Calculated properties

DFT (r2SCAN) run on Ga3Ni6CoLi2 (P-3m1) finished: volume of the unit cell = 135.5 Å³, number of formula units Z = 1, volume per atom = 11.29 Å³